compound, symmetry, system, functional, remark, result, experimental value
monoclinic NaCu4O(PO4)2Cl, "P2_1/c, no. 14", -, r2SCAN shifted to the HSE06 gap, -, static refractive index n(0) 1.83; clamped-ion dielectric permittivity ε(∞) 3.33; RI at 589 nm 1.88; long-wavelength birefringence 0.046; refractive-index anisotropy at 589 nm 0.056; Abbe number Vd 18, -
tetragonal TaNb14Ga intermetallic, "P4/mmm, no. 123", -, DFT-r2SCAN, -, mean Bader basin volume V_Bader of Ta 18.8 Å^3; mean Bader basin volume V_Bader of Nb 17.7 Å^3; mean Bader basin volume V_Bader of Ga 19.0 Å^3, -
layered perovskite Sr2Nb2O7, "Cmc2_1, no. 36", -, DFT-HSE06, -, calculated bandgap energy 4.24 eV, band gap = 3.9 eV (layered perovskite)
monoclinic ordered MgGaSbTe0.5Se0.5, "Pm, no. 6", -, r2SCAN+rVV10, -, E_form -0.64 eV/atom, -
hexagonal Rh, "P6_3/mmc, no. 194", +1% biaxial strain in the (0001) plane, DFT-PBEsol, -, in-plane ρ0 × λ (⊥ c) 4.286 10⁻¹⁶ Ω m²; c-axis resistivity–mean free path product 3.556 10⁻¹⁶ Ω m²; E_strain 5.092 meV atom⁻¹; ⟨σ∥⟩ (tension positive) 5.580 GPa, -
monoclinic magnesium cadmium oxide (Mg5CdO6), "C2/m, no. 12", Li(Cd), r2SCAN with HSE06 band edges, further charges may be stable, emission linewidth at 300 K for electron capture by the 0 charge state 0.72 eV, -
tetragonal Co2Sc3B2N3, "I4/mmm, no. 139", -, DFT-r2SCAN, -, density 5.13 g/cm³, -
Au(001) on PbWO4(101) (scheelite structure), -, -, r2SCAN+rVV10, this method failed a lab check: a work of adhesion's change between two substrates, separation work 0.530 J m⁻²; metal–substrate work of adhesion Wa (not exceeding 2σ_metal) 0.533 J m⁻²; contact angle 128 deg, -